Calculated properties

## In₂GaP₃ [I4̄m2]
PBEsol results
cell volume V: 282.5 Å³
number of formula units Z: 2

## EuBiB₂O₆ [R3̄]
r2SCAN+rVV10 results
cell volume V (hexagonal axes): 381.9 Å³
number of formula units Z: 3

## Bi₂AuK₂Cs₃ [R3̄m]
PBEsol results
cell volume V (hexagonal axes, 24 atoms): 999.5 Å³

## WTl₂O₄ [Fdd2]
PBE results
cell volume V (Z = 8): 1263 Å³

## Mo₆Ti [R3̄m]
PBEsol results
cell volume V (hexagonal axes, Z = 3): 321.0 Å³
volume per atom: 15.28 Å³

## GaInAsSb [Pmm2]
PET-OMat-S (machine-learned potential) results
cell volume V: 119.4 Å³
number of formula units Z: 1

## BiInGa2O6 [R3]
SevenNet-l3i5 (machine-learned potential) results
cell volume V (hexagonal axes): 370.4 Å³
number of formula units Z: 3

## Cu₂SrO₃ [Cmmm]
r2SCAN+U results
cell volume V (Z = 2): 158.6 Å³

## V₂InLuO₈ [I4̄m2]
r2SCAN results
cell volume V (24 atoms): 299.6 Å³

## CoTeO₃F [P2₁/c]
PBE+U results
cell volume V (Z = 4): 318.5 Å³
volume per atom: 13.27 Å³

## Al₂GaIn₃P₆ [Cm]
r2SCAN results
cell volume V: 549.5 Å³
number of formula units Z: 2

## Cr₃TiP₆O₂₄ [P1]
r2SCAN+U results
cell volume V: 424.0 Å³
number of formula units Z: 1
volume per atom: 12.47 Å³